DFT results

compound; space group; theory; calculated E_gap [eV]
monoclinic ZrCu2Tl2Se4; C2/m, no. 12; DFT-HSE06; 0.83